Computed values

r2SCAN meta-GGA run on SrBi3Fe3TiO12 (#146) (remark: other calculations of this phase find no net moment) finished: magnetic moment = 15.0 μB/formula unit
r2SCAN+rVV10 run on Co2FeNi6 (#12) (remark: another spin order may be lower) finished: magnetic moment = 10.86 μB/formula unit